## a-SiC:H (36 at.% Si, 52 at.% C and 12 at.% H, ρ = 2.365 g/cm³)
r2SCAN+rVV10 results
remark: a learned potential made the glass; this method failed its lab check; its conductivities tend to be low
Allen-Feldman thermal conductivity at 600 K: 1.24 W/m·K

## amorphous Si38Zr36La26 oxide
r2SCAN+rVV10 results
remark: a learned potential made the glass; this method failed its lab check; its conductivities tend to be low
Allen-Feldman thermal conductivity at 100 K: 0.387 W/m·K
Allen-Feldman thermal conductivity at 150 K: 0.524 W/m·K
Allen-Feldman thermal conductivity at 200 K: 0.620 W/m·K
Allen-Feldman thermal conductivity at 250 K: 0.687 W/m·K
Allen-Feldman thermal conductivity at 400 K: 0.798 W/m·K
Allen-Feldman thermal conductivity at 500 K: 0.835 W/m·K